Within HSE06+SOC, holes in Mg4Nb2O9 [P-3c1] is found to have a thermoelectric power at 600 K and a carrier density of 1e+18 cm⁻³ of 789 μV K⁻¹, a thermoelectric power at 600 K and a carrier density of 1e+19 cm⁻³ of 590 μV K⁻¹, a thermoelectric power at 600 K and a carrier density of 1e+20 cm⁻³ of 393 μV K⁻¹ and a thermoelectric power at 600 K and a carrier density of 1e+21 cm⁻³ of 202 μV K⁻¹.
P-type transport in lanthanum dimolybdate [#1] was studied in r²SCAN+SOC, where its thermoelectric power at 600 K and a carrier density of 1e+18 cm⁻³ equals 728 μV K⁻¹, its thermoelectric power at 600 K and a carrier density of 1e+19 cm⁻³ equals 530 μV K⁻¹, its thermoelectric power at 600 K and a carrier density of 1e+20 cm⁻³ equals 331 μV K⁻¹ and its thermoelectric power at 600 K and a carrier density of 1e+21 cm⁻³ equals 128 μV K⁻¹.
Within HSE06+SOC, electrons as charge carriers in InZn4As3 [#166] is found to have a thermoelectric power at 600 K and a carrier density of 1e+18 cm⁻³ of -13 μV K⁻¹, a thermoelectric power at 600 K and a carrier density of 1e+19 cm⁻³ of -13 μV K⁻¹, a thermoelectric power at 600 K and a carrier density of 1e+20 cm⁻³ of -14 μV K⁻¹ and a thermoelectric power at 600 K and a carrier density of 1e+21 cm⁻³ of -23 μV K⁻¹.
P-type transport in Ta2SrBa3O9 [#176] was studied in HSE06+SOC (remark: The holes are so heavy that they may hop rather than move in bands, which the calculation assumes), where its thermoelectric power at 600 K and a carrier density of 1e+18 cm⁻³ equals 830 μV K⁻¹, its thermoelectric power at 600 K and a carrier density of 1e+19 cm⁻³ equals 632 μV K⁻¹, its thermoelectric power at 600 K and a carrier density of 1e+20 cm⁻³ equals 433 μV K⁻¹ and its thermoelectric power at 600 K and a carrier density of 1e+21 cm⁻³ equals 232 μV K⁻¹.
P-type transport in AlSiTe3 [#162] was studied in r²SCAN+SOC (remark: The undoped crystal's own electrons and holes change the coefficient by 10 μV/K or more up to 10¹⁸ per cm³ at 900 K, and the second set's often at heavier doping and lower temperature too. Those values hang on the gap, and on giving electrons and holes the same relaxation time. r2SCAN usually makes a gap too narrow. HSE06 gives these bands a gap of 1.47 eV), where its thermoelectric power at 600 K and a carrier density of 1e+18 cm⁻³ equals 637 μV K⁻¹, its thermoelectric power at 600 K and a carrier density of 1e+19 cm⁻³ equals 442 μV K⁻¹, its thermoelectric power at 600 K and a carrier density of 1e+20 cm⁻³ equals 268 μV K⁻¹ and its thermoelectric power at 600 K and a carrier density of 1e+21 cm⁻³ equals 138 μV K⁻¹.
P-type transport in Pd10Mg5Si16 [#216] was studied in HSE06+SOC, where its thermoelectric power at 600 K and a carrier density of 1e+18 cm⁻³ equals -59 μV K⁻¹, its thermoelectric power at 600 K and a carrier density of 1e+19 cm⁻³ equals -58 μV K⁻¹, its thermoelectric power at 600 K and a carrier density of 1e+20 cm⁻³ equals -56 μV K⁻¹ and its thermoelectric power at 600 K and a carrier density of 1e+21 cm⁻³ equals 4 μV K⁻¹.
Electrons in Mg(H2PO4)2·2H2O [P21/c] was studied in r²SCAN+SOC, where its thermoelectric power at 600 K and a carrier density of 1e+18 cm⁻³ equals -494 μV K⁻¹, its thermoelectric power at 600 K and a carrier density of 1e+19 cm⁻³ equals -298 μV K⁻¹ and its thermoelectric power at 600 K and a carrier density of 1e+20 cm⁻³ equals -124 μV K⁻¹.
Within r²SCAN+SOC, p-type transport in TaHfLaO6 [#163] is found to have a thermoelectric power at 600 K and a carrier density of 1e+18 cm⁻³ of 775 μV K⁻¹, a thermoelectric power at 600 K and a carrier density of 1e+19 cm⁻³ of 577 μV K⁻¹, a thermoelectric power at 600 K and a carrier density of 1e+20 cm⁻³ of 379 μV K⁻¹ and a thermoelectric power at 600 K and a carrier density of 1e+21 cm⁻³ of 185 μV K⁻¹.
Within HSE06+SOC, electrons in KSn2(PO4)3 [R-3] is found to have a thermoelectric power at 600 K and a carrier density of 1e+18 cm⁻³ of -501 μV K⁻¹, a thermoelectric power at 600 K and a carrier density of 1e+19 cm⁻³ of -305 μV K⁻¹ and a thermoelectric power at 600 K and a carrier density of 1e+20 cm⁻³ of -130 μV K⁻¹.
Within r²SCAN+SOC, p-type transport in Ta2Ca4O9 [#165] (remark: The holes are so heavy that they may hop rather than move in bands, which the calculation assumes) is found to have a thermoelectric power at 600 K and a carrier density of 1e+18 cm⁻³ of 833 μV K⁻¹, a thermoelectric power at 600 K and a carrier density of 1e+19 cm⁻³ of 635 μV K⁻¹, a thermoelectric power at 600 K and a carrier density of 1e+20 cm⁻³ of 436 μV K⁻¹ and a thermoelectric power at 600 K and a carrier density of 1e+21 cm⁻³ of 234 μV K⁻¹.
P-type transport in ordered Ba0.8Sr0.2F2 [#87] was studied in r²SCAN+SOC (remark: The holes are so heavy that they may hop rather than move in bands, which the calculation assumes), where its thermoelectric power at 600 K and a carrier density of 1e+18 cm⁻³ equals 889 μV K⁻¹, its thermoelectric power at 600 K and a carrier density of 1e+19 cm⁻³ equals 691 μV K⁻¹, its thermoelectric power at 600 K and a carrier density of 1e+20 cm⁻³ equals 492 μV K⁻¹ and its thermoelectric power at 600 K and a carrier density of 1e+21 cm⁻³ equals 294 μV K⁻¹.
Electrons as charge carriers in magnesium chromate(VI) [#63] was studied in r²SCAN+SOC, where its thermoelectric power at 600 K and a carrier density of 1e+18 cm⁻³ equals -771 μV K⁻¹, its thermoelectric power at 600 K and a carrier density of 1e+19 cm⁻³ equals -573 μV K⁻¹, its thermoelectric power at 600 K and a carrier density of 1e+20 cm⁻³ equals -376 μV K⁻¹ and its thermoelectric power at 600 K and a carrier density of 1e+21 cm⁻³ equals -194 μV K⁻¹.
Electrons as charge carriers in Sn3Ti7O20 [#65] was studied in HSE06+SOC, where its thermoelectric power at 600 K and a carrier density of 1e+18 cm⁻³ equals -611 μV K⁻¹, its thermoelectric power at 600 K and a carrier density of 1e+19 cm⁻³ equals -414 μV K⁻¹, its thermoelectric power at 600 K and a carrier density of 1e+20 cm⁻³ equals -222 μV K⁻¹ and its thermoelectric power at 600 K and a carrier density of 1e+21 cm⁻³ equals -78 μV K⁻¹.
Electrons as charge carriers in aluminium trichloride [#12] was studied in HSE06+SOC, where its thermoelectric power at 600 K and a carrier density of 1e+18 cm⁻³ equals -669 μV K⁻¹, its thermoelectric power at 600 K and a carrier density of 1e+19 cm⁻³ equals -471 μV K⁻¹, its thermoelectric power at 600 K and a carrier density of 1e+20 cm⁻³ equals -279 μV K⁻¹ and its thermoelectric power at 600 K and a carrier density of 1e+21 cm⁻³ equals -116 μV K⁻¹.
Holes in CsLiSO4 [Pnma] was studied in r²SCAN+SOC, where its thermoelectric power at 600 K and a carrier density of 1e+18 cm⁻³ equals 803 μV K⁻¹, its thermoelectric power at 600 K and a carrier density of 1e+19 cm⁻³ equals 605 μV K⁻¹, its thermoelectric power at 600 K and a carrier density of 1e+20 cm⁻³ equals 407 μV K⁻¹ and its thermoelectric power at 600 K and a carrier density of 1e+21 cm⁻³ equals 213 μV K⁻¹.
Within r²SCAN+SOC, p-type transport in indium pyrosilicate [#227] is found to have a thermoelectric power at 600 K and a carrier density of 1e+18 cm⁻³ of 833 μV K⁻¹, a thermoelectric power at 600 K and a carrier density of 1e+19 cm⁻³ of 634 μV K⁻¹, a thermoelectric power at 600 K and a carrier density of 1e+20 cm⁻³ of 436 μV K⁻¹ and a thermoelectric power at 600 K and a carrier density of 1e+21 cm⁻³ of 237 μV K⁻¹.